Calculated properties

| crystal | space group | method | result |
|---|---|---|---|
| stillwellite-type BaBAsO<sub>5</sub> | - | r²SCAN shifted to the HSE06 gap | refractive index at 589 nm (E ⊥ c) 1.71; RI at 589 nm (along c) 1.73 |
| Na2LaPuO6 | P21/c | r²SCAN+U | magnitude of the Pu spin magnetic moment with spin-orbit coupling 1.15 μB |